Calculated properties

At the r2SCAN level, ZrTlF₅ in P2₁/c, No. 14 shows an avg. Bader vol. (Tl) of 29.2 Å^3, an avg. Bader vol. (Zr) of 9.2 Å^3 and an avg. Bader vol. (F) of 13.3 Å^3.

According to HSE06, SiSn in P-3m1, No. 164 (-1% uniaxial strain along [11-20]) (remark: doubtful) has a theoretical minimum direct energy gap of 0.896 eV.

At the r2SCAN with HSE06's shift level, amorphous Ti₉.₇Zr₉.₁Si₈.₄Nb₅.₂O₆₇.₅ (remark: a learned potential made the glass) shows a theoretical optical band gap (Tauc) of 4.411 eV and a refractive index at 633 nm of 2.040.

At the r2SCAN level, GaSrPO in P6₃mc, No. 186 (at 300 K) shows a frequency at 50% cumulative lattice thermal conductivity of 70 cm^-1 and a frequency at 90% cumulative lattice thermal conductivity of 150 cm^-1.

According to r2SCAN and r2SCAN+rVV10, C₈H₄O₄Sn in C2, No. 5 has an electronic part of the relative permittivity (εel) of 3.36, a vibrational part of the static dielectric constant of 2.32, an optical index n of 1.83, a birefringence magnitude of 0.237, a reflectance in the transparent region below the gap of 0.086 and an optical polarizability of 19.7 Å³ per formula unit.

According to r2SCAN, V₂TiC₃ in C2/m, No. 12 has a ρλ along the worst axis of 11.7 ×10⁻¹⁶ Ω m².

According to r2SCAN with HSE06 band edges, a vanadium atom occupying a Ga lattice site in GaY₃S₆ in Cmc2₁, No. 36 (in the growth that favours it most) has a defect formation energy at mid-gap of 0.83 eV.

At the HSE06 with spin–orbit coupling level, electrons in Ba2NbN3 in C2/c shows a Seebeck coefficient S at T = 600 K and doping concentration 1e+18 cm⁻³ of -603 μV/K, a Seebeck coefficient S at T = 600 K and doping concentration 1e+19 cm⁻³ of -406 μV/K, a Seebeck coefficient S at T = 600 K and doping concentration 1e+20 cm⁻³ of -214 μV/K and a Seebeck coefficient S at T = 600 K and doping concentration 1e+21 cm⁻³ of -82 μV/K.

At the r2SCAN+rVV10 level, amorphous Ge₂Te₃Se₅ (remark: a learned potential made the glass; this method failed its lab check; its conductivities tend to be low) shows a κAF(300 K) of 0.124 W/m·K and a 300 K thermal diffusivity of 0.104 mm²/s.

At the WC level, a neutral F vacancy in Hg2Zn2OF6 in Fd-3m (44-atom cell, from the pure elements) shows a defect formation energy of 3.74 eV.

According to r2SCAN, PtCuLa₄Ba₂O₁₀ in Cmmm, No. 65 has an elastic constant C11 of 214 GPa, an elastic constant C12 of 80.7 GPa, an elastic constant C13 of 87.8 GPa, an elastic constant C22 of 203 GPa, an elastic constant C23 of 67.3 GPa and an elastic constant C33 of 231 GPa.

According to r2SCAN+rVV10, H₁₀O₈Se in P-42₁c, No. 114 has an average net Bader charge per H atom of 0.66 e, an average net Bader charge per Se atom of 2.98 e and an average net Bader charge per O atom of -1.20 e.

At the r2SCAN level, AgCo₃Ru in R3m, No. 160 shows an atomic volume of 12.9 A^3/atom.

At the HSE06 with spin–orbit coupling level, conduction electrons in Mg₃Ba₂H₁₀ in C2/m, No. 12 shows a highest power factor normalised by the relaxation time at 300 K of 5.3 ×10¹⁰ W/(m K² s), a highest power factor normalised by the relaxation time at 600 K of 12 ×10¹⁰ W/(m K² s) and a highest power factor normalised by the relaxation time at 900 K of 18 ×10¹⁰ W/(m K² s).

At the DD-RSH-CAM level, F at an interstitial site in 4H-SiC shows a (+1/−1) transition level above the valence band of 1.12 eV and a (+1/−1) transition level below the conduction band of 2.24 eV.

According to r2SCAN with spin–orbit coupling, electrons in AgV3O8 in P21/m (remark: The undoped crystal's own electrons and holes change the coefficient by 10 μV/K or more up to 10¹⁸ per cm³ at 600 K and up to 10¹⁹ at 900 K, and the second set's often at heavier doping and lower temperature too. Those values hang on the gap, and on giving electrons and holes the same relaxation time. r2SCAN usually makes a gap too narrow. HSE06 gives these bands a gap of 2.04 eV) has a highest power factor normalised by the relaxation time at 300 K of 12 ×10¹⁰ W/(m K² s), a highest power factor normalised by the relaxation time at 600 K of 19 ×10¹⁰ W/(m K² s) and a highest power factor normalised by the relaxation time at 900 K of 23 ×10¹⁰ W/(m K² s).

At the r2SCAN level, AgMgPO4 in I-4 (remark: without LO-TO splitting) shows a highest Γ-point phonon frequency of 1037 cm^-1.

According to r2SCAN shifted to the HSE06 gap, K4Li2TiGe4O13 in P4nc has a refractive index in the long-wavelength limit of 1.68, an electronic part of the relative permittivity (εel) of 2.82, a refractive index at 589 nm of 1.70, an optical anisotropy Δn in the long-wavelength limit of 0.010, a birefringence (λ = 589 nm) of 0.010 and an Abbe's number of 44.

According to HSE06, the (100) surface of ScPd7Ga2 in I4/mmm (4.0 Å film) (remark: doubtful) has a density of electronic states g(E) within roughly 0.2 eV on either side of the Fermi level of 0.377 states/eV per atom.

According to r2SCAN, SnCu₃Pd₄ in P4/mmm, No. 123 has a Drude plasma energy ħΩ_p of 5.54 eV, an RMS Fermi velocity of 7.87 ×10⁵ m/s, a ρ0 × λ of 13.1 ×10⁻¹⁶ Ω m², a smallest intraband plasma frequency of 5.38 eV, a largest intraband plasma frequency of 5.62 eV and a ρλ product along the best axis of 12.4 ×10⁻¹⁶ Ω m².

At the r2SCAN+rVV10 level, Y₂DyCs₃S₆ in C2/m, No. 12 (remark: 4f levels left out) shows an energy above the convex hull of 3 meV atom⁻¹ and a ρ of 4.51 g cm⁻³.

At the r2SCAN+rVV10 level, AlGaN₂(100) [wurtzite (11-20)] grown on ferroelectric orthorhombic HfO₂(210) shows a work per unit area to separate the interface into two free surfaces of 2.07 J m⁻², a smallest cross-interface atomic separation of 1.81 Å and an interface dipole Δ of 0.268 eV.

At the PBEsol level, the (010) surface plane of AlInSe₂ in Cc, No. 9 (8.7 Å film) shows a surface ionisation energy of 5.25 eV.

At the r2SCAN level, YPd8Ga4 in C2/m shows a density of electronic states g(E) within roughly 0.4 eV on either side of the Fermi level of 0.388 states/eV per atom.